Calculated properties

In2O3 (Pbcn) (+3.6% shear strain between [001] and [010]) was studied in TPSS (remark: doubtful), where its hole conductivity effective mass (directional harmonic mean) equals 2.418 mₑ.
Within r²SCAN, Pb₄CdSTe₄ (R3̄m, rhombohedral) is found to have a hole conductivity effective mass (directional harmonic mean) of 0.262 mₑ.
Li10Zn4O9 (P42/nmc) (+0.5% biaxial strain in the (001) plane) was studied in GGA-PBEsol, where its hole conductivity effective mass (directional harmonic mean) equals 1.781 mₑ, its strain energy Es equals 0.274 meV per atom and its ⟨σ∥⟩ (tension positive) equals 0.931 GPa.
Within r2SCAN+rVV10, AgGa₂PSe₂ (I4̄m2, tetragonal) is found to have a hole conductivity effective mass (directional harmonic mean) of 0.244 mₑ.
CuAg3Si2Se6 (P1) was studied in r²SCAN, where its hole conductivity effective mass (directional harmonic mean) equals 0.817 mₑ, its max. Γ phonon freq. (computed cell) equals 452.4 cm-1 and its mixing enthalpy with respect to Cmc21 Cu₂SiSe₃ and Cmc21 Ag₂SiSe₃ equals 5.989 meV per atom.
Within r2SCAN-L, K3YLu2Te6 (C2/m) is found to have a hole conductivity effective mass (directional harmonic mean) of 0.370 mₑ and a mixing enthalpy with respect to R3̄m KLuTe₂ and R3̄m KYTe₂ of 0.371 meV per atom.
Within rVV10, a 2D slab of Ge₃S₂I₂ (C2/m, monoclinic) (2 layers) (remark: doubtful) is found to have a hole conductivity effective mass (directional harmonic mean) of 0.238 mₑ.
Cd₂Zr₃O₈ (C2/m, monoclinic) was studied in GGA-PBEsol (remark: doubtful), where its hole conductivity effective mass (directional harmonic mean) equals 1.716 mₑ.
Within TASK, Ba₂HfS₂Se₂ (I4/mmm, tetragonal) (remark: doubtful) is found to have a hole conductivity effective mass (directional harmonic mean) of 0.921 mₑ.
Within HLE16, BaAg₂SiTe₃Se (Cm, monoclinic) is found to have a hole conductivity effective mass (directional harmonic mean) of 0.556 mₑ.
C12H8AgN5O3 (C2) (at 4.5 GPa) was studied in HSE06+D3(BJ) (remark: doubtful), where its hole conductivity effective mass (directional harmonic mean) equals 3.958 mₑ.
Within GGA-PBEsol, Cu₂SnO₂ (C2/c, monoclinic) is found to have a hole conductivity effective mass (directional harmonic mean) of 0.818 mₑ, a modulus of rigidity (Hill average) of 26.21 GPa, a Young's modulus (Voigt–Reuss–Hill average) of 69.98 GPa, a Poisson's ratio from the Hill-averaged bulk and shear moduli of 0.335 and a polycrystalline longitudinal elastic wave velocity vl of 3.925 km s⁻¹.
Within r²SCAN, K₂NaSc₃Se₆ (Cm, monoclinic) (remark: doubtful) is found to have a hole conductivity effective mass (directional harmonic mean) of 0.467 mₑ.
KNaMg₂As₂ (P4mm, tetragonal) was studied in r²SCAN (remark: doubtful), where its hole conductivity effective mass (directional harmonic mean) equals 0.411 mₑ.
Within GGA-PBEsol, BaAl₂TiO₆ (P4/mmm, tetragonal) is found to have a hole conductivity effective mass (directional harmonic mean) of 1.736 mₑ.
Within DFT-LDA, CaAl₂Te₄ (P4̄2m, tetragonal) (remark: doubtful) is found to have a hole conductivity effective mass (directional harmonic mean) of 0.794 mₑ.
Within DFT-LDA, LuAuSSe (R3̄m, rhombohedral) is found to have a hole conductivity effective mass (directional harmonic mean) of 0.793 mₑ.
Within GGA-PBEsol, Al₂GaPAs₂ (Imm2, orthorhombic) (+2.25% shear strain between [100] and [001]) is found to have a hole conductivity effective mass (directional harmonic mean) of 0.233 mₑ, a strain energy Es of 1.919 meV per atom and a tangential stress of 1.245 GPa.
Ba₂CdSb₂ (Cmc2₁, orthorhombic) was studied in mTASK, where its hole conductivity effective mass (directional harmonic mean) equals 0.325 mₑ.
Within r2SCAN+D3(BJ)-ATM, ilmenite CdSnO3 (R-3) (+1.2% uniaxial strain along [1-100]) (remark: doubtful) is found to have a hole conductivity effective mass (directional harmonic mean) of 2.834 mₑ.
Ca3Al2GaSi2TaO14 (C2) was studied in GGA-PBEsol (remark: doubtful), where its hole conductivity effective mass (directional harmonic mean) equals 3.160 mₑ.
Within GGA-PBEsol, Ra₂MgF₆ (I4/mmm, tetragonal) (remark: doubtful) is found to have a hole conductivity effective mass (directional harmonic mean) of 3.000 mₑ.
Within r²SCAN, CaSnO₃ (P4/mbm, tetragonal) is found to have a hole conductivity effective mass (directional harmonic mean) of 1.028 mₑ and a median ħω of optical transitions of 9.195 eV.
Within SOGGA, BeCu₂GeS₄ (I4̄, tetragonal) is found to have a hole conductivity effective mass (directional harmonic mean) of 0.431 mₑ and a median ħω of optical transitions of 4.757 eV.